First-principles data

| Formula | Space group | Method | Result |
|---|---|---|---|
| trigonal SiMoN2 | P3m1 | PET-OMat-S (machine-learned potential) | unit-cell volume (4 atoms) 42.24 Å³ |
| monoclinic Cu2In | C2/m | r2SCAN | conventional cell volume (Z = 4) 180.1 Å³ |
| hexagonal AuRhSe2 | P6_3/mmc | PBEsol | unit-cell volume 173.4 Å³; number of atoms in the cell 8 |
| rock-salt VC | Fm-3m | rMS-RPBEl | cell volume 71.74 Å³; number of formula units Z 4 |
| InAl3As4 | I-42m | r²SCAN+rVV10 | unit cell volume 764.8 Å³; number of formula units Z 4 |
| orthorhombic TlCuHfTe3 | Cmcm | r²SCAN+rVV10 | unit cell volume 665.3 Å³; number of formula units Z 4 |
| cubic Nb4Mn4Ru4Al3Ga | P-43m | MACE-MPA-0 (machine-learned potential) | unit cell volume 231.3 Å³; number of atoms in the cell 16; volume per atom 14.46 Å³ |
| GeSb2Te4 | R3m | rev-vdW-DF2 | unit cell volume (hexagonal axes) 655.1 Å³; number of atoms in the cell 21 |
| hexagonal CaGa2AlON3 | P6_3mc | r2SCAN | unit cell volume 188.8 Å³; number of atoms in the cell 16 |
| TiSi2 | Fm-3m | MS2 | unit cell volume (12 atoms) 209.4 Å³; volume per atom 17.45 Å³ |
| PtCuAl4 | I422 | PBE | cell volume 189.0 Å³; number of formula units Z 2 |
| rhombohedral AlSb | R-3m | r2SCAN | unit-cell volume (hexagonal axes) 135.5 Å³; number of formula units Z 3; volume per atom 22.58 Å³ |
| MgZnCdBeSe4 | I-4 | HSE06 | volume of the conventional unit cell 374.8 Å³; number of atoms in the cell 16 |
| tetragonal HfO2 | P4_2/nmc | SevenNet-l3i5 (machine-learned potential) | volume of the conventional unit cell (Z = 2) 67.51 Å³; volume per atom 11.25 Å³ |
| CuAgIn2S2Se2 | P1 | HSE06 | conventional cell volume 197.9 Å³; number of atoms in the cell 8; volume per atom 24.74 Å³ |
| tetragonal Na2BrCl | P4/mmm | SevenNet-l3i5 (machine-learned potential) | unit cell volume 101.4 Å³; number of formula units Z 1 |
| tetragonal SnGe6Si | I-4 | r2SCAN | cell volume (16 atoms) 380.7 Å³ |
| orthorhombic Sn2STe | Pmc2_1 | PBEsol | conventional cell volume 222.9 Å³; number of atoms in the cell 8; volume per atom 27.86 Å³ |
| cubic Nb7Ni | Im-3m | LDA | conventional cell volume 258.1 Å³; number of formula units Z 2; volume per atom 16.13 Å³ |
| monoclinic FeO | P2/m | r²SCAN+U | cell volume V 313.8 Å³; number of atoms in the cell 16 |
| cubic LiHfIrSi | F-43m | r2SCAN | unit cell volume 231.6 Å³; number of atoms in the cell 16 |
| LiFePO4 | Pnma | HSEsol | unit-cell volume (Z = 4) 282.5 Å³; volume per atom 10.09 Å³ |
| HfRuNiAl | F-43m | r2SCAN | unit cell volume 232.9 Å³; number of atoms in the cell 16 |
| tetragonal WTaMoRu | P4mm | PBEsol | cell volume (Z = 1) 61.90 Å³ |
| orthorhombic ZrTi3N2 | Amm2 | HSE06 | unit cell volume 156.4 Å³; number of formula units Z 2 |
| monoclinic Cu2GeS3 | Cc | SevenNet-0+D3(BJ) (machine-learned potential) | volume of the unit cell (Z = 4) 431.6 Å³; volume per atom 17.98 Å³ |
| orthorhombic AgNiO4 | Amm2 | PBE | cell volume 128.5 Å³; number of atoms in the cell 12 |
| tetragonal Co4InGe6 | I-42m | r2SCAN | unit cell volume (22 atoms) 327.6 Å³ |
| monoclinic V2OF8 | C2/c | r²SCAN+U+rVV10 | unit-cell volume (Z = 4) 516.6 Å³ |
| trigonal Nb2TeSe3 | P3m1 | rVV10 | unit-cell volume (6 atoms) 143.3 Å³ |
| rhombohedral BaPtAl2 | R3m | r²SCAN+rVV10 | volume of the unit cell (hexagonal axes) 302.3 Å³; number of formula units Z 3 |
| trigonal CaMg2Sb2 | P-3m1 | PBEsol | volume of the unit cell 139.3 Å³; number of atoms in the cell 5 |